DFT results

Meep, on r²SCAN with the gap of HSE06 predicts that In$_4$GeSb$_2$Te (space group I$\bar{4}$2m, #121) has an extinction ratio of the wire grid at 193 nm of 11.6 dB and a transmittance of the wire-grid polariser at a wavelength of 193 nm of 28 %.